DFT results

1. MnSbO4 [No. 109]: r²SCAN average volume per atom 11.0 Å^3/atom